When Zr3NbN4 in Pm-3m is calculated with r2SCAN, the formation energy per atom is -1.7 eV per atom. When Ca₄OF₆ in P4₂/nmc is calculated with r2SCAN, the formation energy per atom is -4.0 eV per atom. When IrPdAl₄ in C2/m is calculated with r2SCAN, the formation energy per atom is -0.7 eV per atom. When Ca₃PdIn₃Si₂ in P-62m is calculated with r2SCAN, the formation energy per atom is -0.6 eV per atom.